Computed values

DFT-r2SCAN run on La₂CoSiGe [Cm] finished: d_min(Ge–first shell) = 2.464 Å, longest Ge bond length in the first coordination shell = 2.589 Å